First-principles data

Crystal & Symmetry & Functional & Result \\
\hline
Ti3ZnB4 & Pmmm & r²SCAN & unit cell volume (8 atoms) 80.96 Å³; volume per atom 10.12 Å³ \\
NaSCN·2H$_2$O & P$\bar{1}$ & r2SCAN+rVV10 & volume of the conventional unit cell 488.8 Å³; number of formula units Z 4 \\
Mg3Cd3Se2Te4 & P3m1 & LDA & volume of the conventional unit cell 371.6 Å³; number of formula units Z 1; volume per atom 30.96 Å³ \\
MgGeSb$_2$ & R3m & MACE-MPA-0 (machine-learned potential) & unit-cell volume (hexagonal axes, Z = 3) 393.1 Å³ \\
RuGe$_2$ & I4/mcm & r2SCAN+D3(BJ) & volume of the unit cell (12 atoms) 183.6 Å³ \\
AgRbO$_2$ & Cmcm & r²SCAN & volume of the conventional unit cell 338.6 Å³; number of atoms in the cell 16 \\
elemental selenium & Pm$\bar{3}$m & r²SCAN & conventional cell volume (1 atom) 22.22 Å³ \\
Cu2AlSi2As3Se2 & Imm2 & HSE06 & unit cell volume (20 atoms) 426.4 Å³ \\
rutile tin(IV) oxide & P4$_2$/mnm & LDA & unit cell volume 70.33 Å³; number of atoms in the cell 6; volume per atom 11.72 Å³ \\
KSbF6 & Fm-3m & HSE06 & cell volume 753.7 Å³; number of formula units Z 4 \\
Zn$_2$HgCdSe$_4$ & P3m1 & PET-OMAD-S (machine-learned potential) & unit-cell volume 202.6 Å³; number of formula units Z 1 \\
aluminium arsenite & R$\bar{3}$ & r2SCAN+rVV10 & cell volume (hexagonal axes) 370.2 Å³; number of formula units Z 6 \\
MnKF$_2$Cl$_2$ & P4/mmm & MACE-MPA-0 (machine-learned potential) & unit cell volume (Z = 1) 131.5 Å³ \\
Al$_6$PSb$_5$ & Pmm2 & r²SCAN & unit-cell volume 333.9 Å³; number of formula units Z 1 \\
NaSr6O6F & R-3 & r²SCAN & volume of the unit cell (hexagonal axes) 711.1 Å³; number of formula units Z 3 \\
Na2Te & Fm-3m & PBEsol+D3(BJ) & conventional cell volume (Z = 4) 358.0 Å³; volume per atom 29.84 Å³ \\
TlCl3 & R-3c & r2SCAN+rVV10 & volume of the unit cell (hexagonal axes) 616.6 Å³; number of atoms in the cell 24; volume per atom 25.69 Å³ \\
aluminum oxide chloride & Pmmn & MS2 & unit cell volume (6 atoms) 94.56 Å³ \\
Ga$_3$Pt$_2$Y & P6/mmm & PET-MAD-S 1.6 (machine-learned potential) & unit cell volume 104.9 Å³; number of atoms in the cell 6 \\
Bi$_2$TlIn & I$\bar{4}$2d & r²SCAN & volume of the conventional unit cell 637.9 Å³; number of formula units Z 4; volume per atom 39.87 Å³ \\
Mg2TiHfO6 & R3 & SevenNet-l3i5+D3(BJ) (machine-learned potential) & unit-cell volume (hexagonal axes, 30 atoms) 325.6 Å³ \\
Al$_6$Sr & P4/mmm & r²SCAN & unit-cell volume 151.2 Å³; number of formula units Z 1 \\
Sn3GeSe4 & P4/mmm & MACE-MPA-0 (machine-learned potential) & unit cell volume (8 atoms) 211.2 Å³ \\
Zn$_2$Ba$_2$OSe$_2$F$_2$ & I4/mmm & PBEsol & unit-cell volume (18 atoms) 336.3 Å³ \\